Compound & Space group & Theory & Result \\
\hline
trigonal Ca9Sn3O2 & P-3m1, No. 164 & r2SCAN+rVV10 & cell volume V 344.7 Å³; number of formula units Z 1 \\
LaRu2Al2B & P4/mmm & optB88-vdW & volume of the unit cell 102.5 Å³; number of atoms in the cell 6; volume per atom 17.08 Å³ \\